compound & space group & method & polycrystalline transverse sound velocity [km s⁻¹] & θ$_{D}$ from the mean sound velocity [K] \\
\hline
monoclinic Cs₂AuScH₆ & #8 & HSE06 & 1.050 & 123.9 \\
GdDyV$_{2}$O$_{8}$ & I$\bar{4}$m2, no. 119 & SevenNet-l3i5 (machine-learned potential) & 2.801 & 388.8 \\
Ru$_{2}$CuAg & Pmmm, no. 47 & PBEsol & 2.355 & 328.8 \\